Calculated properties

PBEsol+DMFT predicts that tantalum molybdenum nitride (Ta3MoN2) in P3m1, #156 (+1.5% biaxial strain in the (0001) plane) has an electronic specific heat coefficient of 8.448 mJ/(mol K²).

r2SCAN, harmonic, at constant volume predicts that La4O4S3 in Amm2, #38 has a molar heat capacity at constant volume at 298 K (harmonic, r²SCAN) of 241 J/(mol K).

r²SCAN predicts that cobalt aluminum germanide (CoAl6Ge2) in P-62m, #189 has a hull distance of 65 meV per atom, a cohesive energy per atom of 3.89 eV/atom, a Fermi-level density of states of 0.17 per eV per atom, a band value of the electronic specific heat coefficient of 3.60 mJ/(mol K²) and a volumetric mass density of 4.29 g/cm3.

r²SCAN gives CaAu2Ga5 in C2/m a hull distance of 79 meV per atom, a cohesive energy per atom of 3.25 eV/atom, a Fermi-level density of states of 0.34 per eV per atom, a band value of the electronic specific heat coefficient of 6.40 mJ/(mol K²), a volumetric mass density of 8.47 g/cm3 and an energy of formation including the spin-orbit interaction of -0.369 eV/atom.

r2SCAN+U gives MnSnTeO6 in P-31c a constant-volume heat capacity at 50 K of 23.4 J/(mol K), a constant-volume heat capacity at 100 K of 63.9 J/(mol K), a constant-volume heat capacity at 200 K of 127.8 J/(mol K), a constant-volume heat capacity at 298 K of 165.6 J/(mol K), a constant-volume heat capacity at 600 K of 206.1 J/(mol K) and a constant-volume heat capacity at 1000 K of 217.8 J/(mol K).

r²SCAN predicts that CdGeAsP in I212121, #24 has an entropy of lattice vibrations at 50 K of 18.8 J/(mol K), an entropy of lattice vibrations at 100 K of 48.8 J/(mol K), an entropy of lattice vibrations at 200 K of 98.4 J/(mol K), an entropy of lattice vibrations at 298 K of 133.6 J/(mol K), an entropy of lattice vibrations at 600 K of 200.0 J/(mol K) and an entropy of lattice vibrations at 1000 K of 250.4 J/(mol K).

r²SCAN gives the Rh-V-Sn compound Rh2VSn in I4/mmm, #139 a hull distance of 0.0 meV per atom, a cohesive energy per atom of 5.19 eV/atom, a Fermi-level density of states of 0.37 per eV per atom, a band value of the electronic specific heat coefficient of 3.44 mJ/(mol K²), a volumetric mass density of 10.23 g/cm3 and an energy of formation including the spin-orbit interaction of -0.485 eV/atom.

r²SCAN gives Ti3RhIr2Ga3 in P-62m a hull distance of 0.0 meV per atom, a cohesive energy per atom of 5.57 eV/atom, a Fermi-level density of states of 0.15 per eV per atom, a band value of the electronic specific heat coefficient of 3.15 mJ/(mol K²), a volumetric mass density of 10.4 g/cm3 and an energy of formation including the spin-orbit interaction of -0.872 eV/atom.